First-principles data

Compound; Space group; Theory; Result
cubic TiRh2Ga; Fm-3m, cubic; r²SCAN; "volume of the conventional unit cell 225.6 Å³; number of atoms in the cell 16; volume per atom 14.10 Å³"
Li2NdCd; Fm-3m; r²SCAN; "conventional cell volume 350.6 Å³; number of formula units Z 4"
cubic ZrFe4In; F-43m, cubic; r²SCAN; volume of the conventional unit cell (24 atoms) 354.5 Å³
In2AlP2As; P3m1; GGA-PBE; "cell volume (Z = 1) 152.7 Å³; volume per atom 25.46 Å³"
VCr2; I4/mmm; GGA-PBEsol; "unit-cell volume 69.89 Å³; number of formula units Z 2"
BaV5O8; P4/m; r²SCAN+D3(BJ); "volume of the unit cell 147.8 Å³; number of formula units Z 1"
tetragonal SrZn2SiAs; I4mm, tetragonal; LDA; "volume of the conventional unit cell 191.0 Å³; number of atoms in the cell 10"
BaCu(PO4)Cl; P212121; r²SCAN+U; volume of the conventional unit cell (Z = 4) 499.8 Å³